Simulation summary

- AuSe in P2/m, monoclinic: r2SCAN+D4 enthalpy of formation -0.07 eV atom⁻¹; vs measured: AuSe (β, C2/m): formation enthalpy = -3.9 kJ/mol, or -0.02 eV/atom (298 K)
- Ba2ThMn2As4 in C2/m: r2SCAN, averaged at 300 K avg. mh* 0.68 m₀
- In₄P₃Bi in I4̄2m, tetragonal: DFT-PBEsol C44 34.20 GPa, VRH Poisson's ratio 0.299, speed of sound (longitudinal, polycrystalline) 4.012 km s⁻¹, S-wave velocity of the polycrystalline material 2.147 km s⁻¹, θD from the mean sound velocity 234.9 K
- Ga5PAs4 in Cm, neutral P-on-As antisite (site 2 of 2), 30-atom cell: r2SCAN+D4 calculated largest energy gap near the Fermi level 1.329 eV, calculated highest occupied to lowest unoccupied eigenvalue gap 1.329 eV; vs measured: GaP0.2As0.8 (alloy, F-43m): band gap = 1.67 eV (polycrystal, 1e+17 carriers per cm³, 300 K, direct, electroreflectance)